* AgMg2InS4 (I-42m), (001) surface, ending in half a plane of Mg over 2 S, from the bulk band edges: DFT (r2SCAN) surface EA 3.48 eV
* Ti3Ta2Fe10Sn5 (I4/mmm, No. 139): DFT (r2SCAN) D_calc 9.48 g/cm^3, E_hull (compound itself excluded from the hull) 57 meV per atom, cohesive energy (E_coh) 4.73 eV atom⁻¹, density of states at the Fermi energy 0.49 per eV per atom
* wurtzite ZnO (P63mc), F on O's site next to In on Zn's site: hybrid DFT (HSE06) trap level E_t − E_v (2+/0) 2.43 eV, trap depth E_c − E_t (2+/0) 0.10 eV
* YAG (Y3Al5O12) (Ia-3d), interstitial Al: hybrid DFT (HSE06) (remark: further charges may be stable) emission FWHM at 300 K for hole capture in charge state +2 0.92 eV
* Li2ZnW2O8 (P-1, No. 2): r2SCAN+U magnetic moment per atom 0.00 μB/atom
* C15H22O (P21, No. 4): r2SCAN+rVV10 energy above the hull (EAH) 111 meV per atom, cohesive energy (E_coh) 4.61 eV atom⁻¹, D_calc 1.20 g/cm^3
* CuC12N4H8Br2 (P-1, No. 2): r2SCAN+rVV10 Cu atomic magnetic moment μ(Cu) 0.57 Bohr magnetons, Br atomic magnetic moment μ(Br) 0.09 Bohr magnetons
* CaLaAsSe (R3m, No. 160): r2SCAN+rVV10 highest lattice vibrational frequency 249 1/cm, maximum longitudinal phonon frequency at the Gamma point 248 1/cm, ⟨ω_ph⟩ 137 1/cm, θ_D (from mean phonon frequency) 263 K, widest phononic band gap 0 1/cm, vibrational energy at 0 K 25.5 meV per atom